{"compound": "Nb4SiC3", "space_group": "P6_3/mmc, no. 194", "method": "r2SCAN+rVV10", "volume [Å³ per atom]": 12.5}
{"compound": "YRhAl5", "space_group": "P4/mmm, no. 123", "method": "BLYP", "volume [Å³ per atom]": 19.0}
{"compound": "Cs2RbKCd4Sb4", "space_group": "C2/m, no. 12", "system": "under an applied pressure of 6 GPa", "method": "DFT-PBEsol", "volume [Å³ per atom]": 27.9}
{"compound": "Hf3TaO", "space_group": "Pm-3m, no. 221", "system": "under uniaxial strain of +4.5% in the [110] direction", "method": "HISS+SOC", "volume [Å³ per atom]": 17.9}
{"compound": "Zn2TeSe", "space_group": "Pna2_1, no. 33", "method": "r2SCAN+rVV10", "volume [Å³ per atom]": 25.2}
{"compound": "Mn3FeAl4", "space_group": "P4/mmm", "method": "DFT-r2SCAN", "volume [Å³ per atom]": 13.6}
{"compound": "Ba2NiUO6", "space_group": "Fm-3m, no. 225", "method": "r2SCAN+U", "volume [Å³ per atom]": 14.6}
{"compound": "BaAu2AlSn", "space_group": "P4/nmm, no. 129", "system": "under an applied pressure of 0.5 GPa", "method": "DFT-PBEsol", "volume [Å³ per atom]": 23.7}